Simulation summary

## Ba3LaTa3O12 (R3m)
DFT (r2SCAN) results
remark: has imaginary modes
ε_∞: 4.71
n: 2.17
birefringence: 0.068
sub-bandgap reflectance: 0.136
electronic polarizability volume: 34.9 Å³ per formula unit
maximum polar-mode LO frequency ω_LO: 856 cm⁻¹
expt.: Ba3LaTa3O12 (phase not stated): refractive index 2.021 (at 589 nm, least principal value)

## trigonal Ge2As2Te5(0001) with a cubic LaRh2(111) overlayer
r2SCAN+rVV10 results
remark: this method failed a lab check: work of separation
work of separation: 1.67 J/m^2

## Mn2GeS4 (I-42m)
DFT (r2SCAN) results
remark: doubtful: it relaxed to a cell whose proportions differ from the given one's by over 8%
electron effective mass m*: 1.01 m_e

## BaGaAlTe4 (P4/nbm)
r2SCAN+rVV10 results
Te c-axis RMS displacement at 298 K: 0.112 angstrom
root mean square atomic displacement (Te, ⊥ c, 298 K): 0.123 angstrom

## Lu4N2TeSSe (Cm)
r2SCAN+D3(BJ) results
energy of mixing ΔE_mix (reference states: Lu4N2S2Se and Lu4N2Te2Se, both in space group C2/m): 23.52 meV atom⁻¹

## Ba3W2O9 (R-3c), vanadium incorporated on the tungsten sublattice
r2SCAN with HSE06 band edges results
remark: further charges may be stable
zero-phonon transition energy for electron capture by the q = 0 defect: 3.77 eV

## Sn4Pb2STe5 (P3m1)
mBEEF results
atomic volume: 31.7 Å3/atom

## Ga3Sn2 (R-3m)
DFT (r2SCAN) results
DOS(E_F): 0.45 per eV per atom

## Ti(SeO3)2 (P21/c)
HSE06 with spin-orbit coupling results
minimum direct gap minus fundamental gap from HSE06 with spin-orbit coupling: 0.00 eV
E_g(HSE06) − E_g(HSE06+SOC): 0.01 eV

## PdAl (P213), neutral Al vacancy, Al-rich
DFT (r2SCAN) results
formation energy before geometry optimization: 2.89 eV
net moment change: 0.0 μ_B

## V6Zn2C (I4/mmm)
DFT-PBEsol results
remark: doubtful
bulk resistivity at room temperature: 76.2 uOhm cm

## Cs6CdPb8 (Pa-3)
hybrid DFT (HSE06) results
calculated smallest direct band-gap energy E_g,dir: 1.46 eV
calculated E_gap with SO coupling: 1.24 eV

## La2Y9Sc (P4/mmm)
DFT (r2SCAN) results
enthalpy of formation: 0.05 eV per atom

## Zr2CoNi (P21/m)
DFT (r2SCAN) results
lowest ω_opt(Γ) (< 0 if imaginary): 91.38 cm⁻¹

## barium indium oxide (Pbca)
DFT (r2SCAN) results
enthalpy of formation: -2.25 eV per atom

## platinum digermanide (Pnnm)
DFT (r2SCAN) results
bulk modulus K: 127 GPa

## Ca3MgHf3ZrO12 (P1)
G0W0@r2SCAN (with r2SCAN's spin-orbit coupling added) results
smallest direct bandgap in single-shot GW (G₀W₀) with spin–orbit effects: 6.63 eV
calculated difference between the direct and fundamental band gaps (G0W0+SOC): 0.00 eV

## KMnICl2 (P21/m)
r2SCAN+U+rVV10 shifted to the HSE06 gap results
lowest photon energy with direct absorption coefficient α_dir ≥ 1 μm⁻¹: 5.11 eV
calculated excess of the optical onset over the energy gap: 0.05 eV
lowest photon energy with direct absorption coefficient α_dir ≥ 10 μm⁻¹: 5.39 eV
α_direct at λ = 589 nm: 0.00 per μm
ideal solar cell efficiency η (thickness L = 0.5 μm, direct absorption): 0.0 %

## TaMoN (P4/nmm)
DFT (r2SCAN) results
enthalpy of formation: -0.89 eV per atom

## KSc2F7 (Cmmm)
DFT (r2SCAN) results
magnitude of the Sc quadrupole coupling constant: 4.00 MHz
highest nuclear quadrupole resonance frequency of scandium: 0.850 MHz

## CuPdAsO6 (P-31c)
DFT (r2SCAN) results
mean Bader atomic volume of copper: 8.4 Å3
mean Bader atomic volume of palladium: 10.4 Å3
mean Bader atomic volume of arsenic: 5.9 Å3
mean Bader atomic volume of oxygen: 10.8 Å3

## ordered Sn0.75Ge0.25O2 (P21/c)
DFT (r2SCAN) results
enthalpy of formation: -1.83 eV per atom

## CuPd2O4 (Fd-3m)
r2SCAN+U results
σ_abs/V for a small spherical nanoparticle in water at λ = 400–700 nm: 27 μm²/μm³
σ_abs/V for a small spherical nanoparticle in water at λ = 700–1350 nm: 6.4 μm²/μm³

## GdCu2Si2 (I4/mmm), (1 0 1) slab, terminated by a half-occupied layer of Gd over Cu
DFT (r2SCAN) results
electron work function: 3.18 eV

## MoCoNi2 (I-4m2)
DFT (r2SCAN) results
net magnetic moment μ: 0.00 μB per atom

## ordered Ga0.5Al0.5P0.75Sb0.25 (Cm)
GFN1-xTB (tight binding) results
atomic volume: 22.9 Å3/atom

## dicalcium aluminosilicate (P21)
DFT (r2SCAN) results
electron effective mass m*: 0.48 m_e

## ScZr4Zn (P4/mmm)
DFT (r2SCAN) results
EFG V_zz (Sc): 0.58 ×10²¹ V/m²
scandium electric field gradient (EFG) asymmetry parameter: 0.00
magnitude of the Sc quadrupole coupling constant: 3.07 MHz
highest nuclear quadrupole resonance frequency of scandium: 0.657 MHz
EFG V_zz (Zn): -1.31 ×10²¹ V/m²
zinc electric field gradient (EFG) asymmetry parameter: 0.00

## ScPd2Al3 (P6/mmm)
DFT (r2SCAN) results
absorption length at 30.4 nm (TDDFT): 13.5 nm
absorption length at 58.4 nm (TDDFT): 20.8 nm
TD-DFT reflectivity R at λ = 30.4 nm: 1.12 %
TD-DFT reflectivity R at λ = 58.4 nm: 3.9 %

## Au2InSn2 (P21/m)
DFT (r2SCAN) results
unscreened Drude ħω_p: 6.03 eV
minimum principal-axis bare plasma energy ħω_p,min: 5.24 eV
position of the lowest plasmon resonance: 11.73 eV
−Re(ε)/Im(ε) at a wavelength of 633 nm: 0.94
solar-weighted absorptance of an optically thick sample: 20 %
visible light transmittance of a 10 nm film: 15 %

## YOs4P12 (Im-3)
DFT (r2SCAN) results
unscreened Drude ħω_p: 1.69 eV
position of the lowest plasmon resonance: 22.40 eV
solar-weighted absorptance of an optically thick sample: 60 %
visible light transmittance of a 10 nm film: 30 %
⟨ε_2^inter⟩ (800–2500 nm): 7.5

## Al4SnO8 (C2/m)
DFT (r2SCAN) results
enthalpy of formation: -2.94 eV per atom